Calculated properties

Task: estimate the HSE06 result for CsYLuBr7 (space group No. 38).
Answer: mean electron mass 0.86 electron masses

Q: What does SCAN give for TaSi2 (space group No. 70) (+6.75% shear, axes [100] and [001])?
A: The density of states within about 0.2 eV of the Fermi level is 0.272 states/eV per atom.

Task: estimate the r2SCAN result for SrCuSn (space group No. 44).
Answer: mean Bader charge (Sr) 1.34 e, mean Bader charge (Cu) -0.51 e and mean Bader charge (Sn) -0.83 e

Q: What does r²SCAN+rVV10 give for Mg2InBi (space group P21/m)?
A: The elastic constant (C11) is 57.6 GPa, the elastic constant (C12) is 34.0 GPa, the elastic constant (C13) is 25.5 GPa, the elastic constant (C22) is 72.4 GPa, the elastic constant (C23) is 36.9 GPa and the elastic constant (C33) is 65.3 GPa.